Computed values

At the r2SCAN+rVV10 level, the neutral Bi vacancy in BiLuTe₃ [R3m] shows a net moment change per monovacancy (ΔM_vac) of 0.00 Bohr magnetons. At the r2SCAN level, the neutral Cu vacancy in CuSi₂P₃ [Cc] shows a net moment change per monovacancy (ΔM_vac) of 0.00 Bohr magnetons. According to r2SCAN, the neutral N vacancy in Zr₂YLi₇N₆ [P3̄1m] has a net moment change per monovacancy (ΔM_vac) of 0.00 Bohr magnetons.